First-principles data

ordered ZnTe0.25S0.75 (P-43m, No. 215) by HSE06+D3 => unit-cell volume (8 atoms) 169.2 Å³
rorisite (CaFCl) (P4/nmm) by PBEsol => cell volume V 99.86 Å³, number of atoms in the cell 6